Pb substituting for W in WB [C2/c] (1 in 14) was studied in PBEsol, where its substitution energy E_sub equals 7.0 eV.
Li3FeN2 [Pmma] was studied in r2SCAN, where its atomic volume equals 9 Å3/atom.
trigonal SbGa₅N₅As [P3m1, trigonal] was studied in rev-vdW-DF2, where its atomic volume equals 14 Å3/atom.
Within r²SCAN+rVV10, monoclinic Y₂ScZrSb₄ (yttrium scandium zirconium antimonide) [P2/m, monoclinic] is found to have a Re(ε) at 633 nm of 9.8 and an imaginary relative permittivity (2nk) at 633 nm of 14.